| formula | symmetry | theory | L* (CIELAB colour) | CIELAB a* (+ red, − green) | CIE b* | chroma in the CIE L*a*b* colour space |
|---|---|---|---|---|---|---|
| In3CoSc4 | P4/mmm | r²SCAN | 75 | -1 | -2 | 2 |
| Sn4Cu4Er3 | Immm | r²SCAN | 75 | -1 | -2 | 3 |
| CuNiMg4 | P6222 | r²SCAN | 88 | 0.00 | 0.00 | 0.00 |
| AgHf3N | Cmcm | r²SCAN | 78 | -5 | 6 | 8 |
| Ta3Cr3C | Fd-3m | r²SCAN | 82 | -1 | 2 | 2 |
| TaGeSi | P3212 | r²SCAN | 79 | -4 | 0.00 | 4 |
| InAu4Pd4 | I4/mmm | r²SCAN | 79 | 2 | 6 | 7 |
| Ag5PTe2Se4 | Amm2 | r²SCAN+rVV10 | 67 | 1 | 2 | 2 |